compound  space group  functional  remark  result
MoTe6TiV  Cm, monoclinic  BEEF-vdW  -  unit cell volume (18 atoms) 491.2 Å³; volume per atom 27.29 Å³
Li4Al3Si3O12Cl  P-43n  r2SCAN  -  unit cell volume (Z = 2) 598.0 Å³
Nb2Si6Ta  C222, orthorhombic  r2SCAN  -  unit cell volume (Z = 2) 261.1 Å³
cinnabar-type CdTe  P3121  bond-order (force field)  -  volume of the conventional unit cell 182.8 Å³; number of atoms in the cell 6
NaVSeS  P-6m2  LDA  -  unit cell volume 133.4 Å³; number of atoms in the cell 8
AgAl3O5  P-62m  r2SCAN  -  cell volume (36 atoms) 367.6 Å³
In5AlP2As4  Pm  PBE  -  unit-cell volume 329.0 Å³; number of atoms in the cell 12
BaGe4Rh2S6  Pbca, orthorhombic  r2SCAN+rVV10  -  conventional cell volume (52 atoms) 1028 Å³
stannite copper zinc germanium selenide  I-42m, tetragonal  r2SCAN  -  unit-cell volume (16 atoms) 348.2 Å³; volume per atom 21.77 Å³
Ga4TmZr  C2/m, monoclinic  r2SCAN  -  unit cell volume (Z = 8) 876.5 Å³
Br5ClLi6  C2/m, monoclinic  r2SCAN  -  unit cell volume 478.6 Å³; number of atoms in the cell 24
B2 YZn  Pm-3m, cubic  LDA  -  volume of the conventional unit cell (Z = 1) 41.45 Å³
KO5Sc3  R32, rhombohedral  PBE  -  volume of the unit cell (hexagonal axes, Z = 6) 734.9 Å³
alpha-Sn  Fd-3m  PBEsol  -  volume of the conventional unit cell (8 atoms) 278.3 Å³; volume per atom 34.79 Å³
Cu4NbPt  F-43m, cubic  PBEsol  -  volume of the conventional unit cell 304.2 Å³; number of atoms in the cell 24
AlO5W  C222_1, orthorhombic  HSE06+D3  -  unit cell volume 1221 Å³; number of atoms in the cell 112
Rb3SeTaTe3  R3m, rhombohedral  PET-OMat-S (machine-learned potential)  -  cell volume V (hexagonal axes) 1053 Å³; number of formula units Z 3
B2NaO6Ta  R-3, rhombohedral  r2SCAN  -  unit cell volume (hexagonal axes) 327.9 Å³; number of atoms in the cell 30; volume per atom 10.93 Å³
AlRhRuTi  P4mm, tetragonal  TPSS  -  unit cell volume (4 atoms) 55.81 Å³
LaNi2Pd3  P6/mmm, hexagonal  r2SCAN  -  volume of the conventional unit cell 100.3 Å³; number of atoms in the cell 6; volume per atom 16.72 Å³
GaMoO3  P2_1/m, monoclinic  r2SCAN+rVV10  not the ground state  cell volume 126.7 Å³; number of atoms in the cell 10
GeHfO8Zr2  P-42m, tetragonal  PBE  -  unit-cell volume (12 atoms) 132.1 Å³
BiCl2I  P2_1/m, monoclinic  vdW-DF3-opt2  -  unit-cell volume (8 atoms) 232.4 Å³; volume per atom 29.05 Å³
B2 cesium iodide  -  PBEsol  -  cell volume 91.35 Å³; number of atoms in the cell 2
Zr3O  P6322  PET-MAD-S 1.6 (machine-learned potential)  -  cell volume (8 atoms) 144.1 Å³
Al6Ir5Rh  P4/mmm, tetragonal  MACE-MPA-0 (machine-learned potential)  -  volume of the unit cell (Z = 1) 163.3 Å³; volume per atom 13.61 Å³
Ge5Sn3  R3m, rhombohedral  MACE-MPA-0 (machine-learned potential)  -  cell volume (hexagonal axes) 665.2 Å³; number of formula units Z 3
BeCdS2  Pmc2_1, orthorhombic  r2SCAN  -  cell volume (Z = 2) 154.0 Å³; volume per atom 19.25 Å³
C3N2NbZr4  R-3m, rhombohedral  PBEsol  -  conventional cell volume (hexagonal axes) 360.5 Å³; number of atoms in the cell 30
BaNaO14OsTi5  R3m, rhombohedral  r2SCAN+U  -  unit cell volume (hexagonal axes, Z = 3) 745.1 Å³
titanium disulfide  Cm, monoclinic  rVV10  -  unit-cell volume (Z = 2) 117.6 Å³
AgCdInSe3  Cc  r2SCAN  -  volume of the conventional unit cell (Z = 4) 681.3 Å³